With PBEsol, we obtain for Ca2MgNBi [P4/mmm] a unit-cell volume of 104.1 Å³ and a number of atoms in the cell of 5.

With HSEsol, we obtain for rock-salt rubidium iodide a unit-cell volume (Z = 4) of 389.5 Å³.